DFT results

At the r2SCAN level, MgB2S4 [P21/c] shows a formation energy of -0.8 eV per atom. At the r2SCAN level, YSi [Pnma] shows a formation energy of -0.9 eV per atom. When YSi (Cmcm) is measured, the formation enthalpy is -135 kJ/mol (298 K). According to LDA, Ru8W [I4/mmm] has a formation energy of 0.1 eV per atom. According to r²SCAN+rVV10, Ba2Bi [I4/mmm] has a formation energy of -1.0 eV per atom. According to rev-vdW-DF2, Sn2HfS4Se2 [P-3m1] has a formation energy of -0.8 eV per atom. According to r²SCAN+D3(BJ)-ATM, Zn3Zr3N [Fd-3m] has a formation energy of -0.9 eV per atom. According to LDA, NaKSeO4 [I-4] (remark: doubtful: it includes the strain energy of another functional's geometry) has a formation energy of -1.5 eV per atom. According to r2SCAN, Nb2SrF11 [Ibam] has a formation energy of -3.5 eV per atom. According to optB88-vdW, GaIn3NSb3 [Pm] (remark: doubtful: it includes the strain energy of another functional's geometry) has a formation energy of 0.1 eV per atom. At the r²SCAN+U+rVV10 level, C2H14Mn2N2O10P2 [P1] shows a formation energy of -1.3 eV per atom. According to r2SCAN, SrRh2F11 [I4/mcm] has a formation energy of -2.2 eV per atom. At the PET-OMat-S (machine-learned potential) level, HfCaN2 [Imma] (C2/m order) shows a formation energy of -1.5 eV per atom. According to HSE06, TiPb3O5 [P21] has a formation energy of -1.8 eV per atom. According to r2SCAN, CoFe3V12 [Pmmm] has a formation energy of -0.1 eV per atom. At the WC level, A15 AlMo3 shows a formation energy of -0.2 eV per atom. At the r²SCAN+U level, NpSrK2O4 [P2/m] shows a formation energy of -2.7 eV per atom.